[r2SCAN] ZrPt5Ga (P4/mmm): formation energy = -0.91 eV per atom
[r²SCAN+rVV10] monoclinic C6H6N6S (No. 14): formation energy = 0.15 eV per atom
[r²SCAN+U] Ni2PtNpO8 (Cmmm): formation energy = -1.60 eV per atom
[HSEsol] monoclinic Ca5(BO3)3F (No. 8): formation energy = -3.16 eV per atom
[vdW-DF] monoclinic Sc5Co (No. 12) (remark: doubtful: it includes the strain energy of another functional's geometry): formation energy = -0.12 eV per atom
[PBEsol] tetragonal Pd12AuIn3 (No. 123): formation energy = -0.35 eV per atom
[r2SCAN] orthorhombic Re5RuN2 (No. 26): formation energy = -0.07 eV per atom
[r2SCAN] tetragonal IrPd4Zn5 (No. 123): formation energy = -0.53 eV per atom
[r²SCAN+U] trigonal RbW2MoO8 (No. 164): formation energy = -2.20 eV per atom
[r2SCAN] orthorhombic WCu3 (No. 57): formation energy = 0.07 eV per atom
[r²SCAN+rVV10] orthorhombic BePtSe3 (No. 63): formation energy = -0.40 eV per atom
[PET-OMat-S (machine-learned potential)] rhombohedral In2Ga3Al2As7 (No. 160): formation energy = -0.32 eV per atom